formula & space group & method & remark & result \\
\hline
Al₂CS & P-4m2 & PET-OMat-S (machine-learned potential) & - & cell volume V (4 atoms) 61.90 Å³ \\
β-platinic oxide & Pnnm & PET-OMat-S (machine-learned potential) & - & cell volume V 66.18 Å³; number of atoms in the cell 6 \\
Hf2ZrS3Se3 & Cm & PET-OMAD-S+D3(BJ) (machine-learned potential) & - & cell volume V 386.9 Å³; number of formula units Z 2 \\
gamma-CuTi-type AgZr & - & PET-OMATPES (a learned potential that was trained on r2SCAN), at its own relaxed structure and not DFT's & - & cell volume V (Z = 2) 80.12 Å³ \\
CaHfMgN₄Zr & P2/m & PBEsol & - & cell volume V 97.20 Å³; number of atoms in the cell 8; volume per atom 12.15 Å³ \\
Sn4S2OSe3Te2 & Pm & rev-vdW-DF2 & - & cell volume V 303.4 Å³; number of formula units Z 1 \\
Ga₂Hf₅Sb & I4/mcm & r2SCAN & - & cell volume V 638.7 Å³; number of atoms in the cell 32 \\
wurtzite magnesium selenide & - & PBE & - & cell volume V 107.6 Å³; number of formula units Z 2; volume per atom 26.89 Å³ \\
Ba₂O₆UV & R-3m & r2SCAN+U & - & cell volume V (hexagonal axes) 439.8 Å³; number of atoms in the cell 30; volume per atom 14.66 Å³ \\
Sr2Pt10H & Cmmm & r2SCAN+rVV10 & - & cell volume V 450.8 Å³; number of atoms in the cell 26 \\
Al₂PtTa & Cmmm & HSE06 & - & cell volume V (8 atoms) 123.6 Å³; volume per atom 15.45 Å³ \\
Ca₃Ge₆Ni₂PdPt₃ & F222 & PBEsol & - & cell volume V 1064 Å³; number of formula units Z 4; volume per atom 17.73 Å³ \\
Al₅C₃N & P6₃/mmc & r2SCAN & - & cell volume V 199.6 Å³; number of formula units Z 2 \\
RbLiCrO4 & P63 & PBEsol & - & cell volume V 228.0 Å³; number of formula units Z 2 \\
Si3Ge & P-4m2 & Tersoff (force field) & - & cell volume V 82.56 Å³; number of atoms in the cell 4 \\
IrMn₅ & C2/m & MACE-MPA-0 (machine-learned potential) & not the ground state & cell volume V (Z = 2) 143.6 Å³ \\
MgPPt & P-6m2 & TM & - & cell volume V 49.17 Å³; number of atoms in the cell 3; volume per atom 16.39 Å³ \\
Cs₂Li₂SSe & P4mm & CAM-B3LYP & - & cell volume V 168.6 Å³; number of formula units Z 1 \\
CoLaSi₃ & C2/m & r2SCAN & - & cell volume V (40 atoms) 672.8 Å³; volume per atom 16.82 Å³ \\
PdPtZr₄ & P4/mmm & PET-OMat-S (machine-learned potential) & - & cell volume V (Z = 1) 120.6 Å³; volume per atom 20.09 Å³ \\
Nd₄O₄Se₃ & Amm2 & r2SCAN & - & cell volume V 442.0 Å³; number of formula units Z 2 \\
ZrFeCo & Imma & r2SCAN & - & cell volume V (Z = 4) 173.4 Å³ \\
α-gallium sesquioxide & R-3c & PBE & - & cell volume V (hexagonal axes, 30 atoms) 301.8 Å³; volume per atom 10.06 Å³ \\
Sc2O3 & Fdd2 & PET-MAD-S 1.6+D3(BJ) (machine-learned potential) & - & cell volume V 440.2 Å³; number of atoms in the cell 40; volume per atom 11.01 Å³ \\
BiLi & P-6m2 & r2SCAN & - & cell volume V (Z = 1) 48.64 Å³; volume per atom 24.32 Å³ \\
Ag₄Au₂In₃ & P-1 & r2SCAN & - & cell volume V 170.1 Å³; number of formula units Z 1 \\
FeCoNiAl & P4mm & PBEsol & - & cell volume V 45.30 Å³; number of atoms in the cell 4 \\
CrB4 & Pnnm & PBEsol & - & cell volume V (10 atoms) 72.12 Å³; volume per atom 7.212 Å³ \\
CMo₃N₃Zr & Amm2 & r2SCAN & - & cell volume V (16 atoms) 171.0 Å³; volume per atom 10.68 Å³ \\
W4SSe7 & P3m1 & PBE+D3(BJ) & - & cell volume V (12 atoms) 234.5 Å³ \\
Br₂Cl₄PtRa & C2 & r2SCAN & - & cell volume V (16 atoms) 461.6 Å³; volume per atom 28.85 Å³ \\
SrIrFe & Imma & SevenNet-0 (machine-learned potential) & - & cell volume V 225.9 Å³; number of atoms in the cell 12 \\